Simulation summary

Compound & Method & Wad (unrelaxed) [J/m²] & Monolayer–substrate separation [angstrom] & Work function Φ of the contact [eV] & VL shift on addition of the two-dimensional layer [eV] \\
\hline
1L-HfSe2 on an iridium ditelluride electrode & r2SCAN+rVV10 & 0.281 & 3.40 & 5.119 & -0.049 \\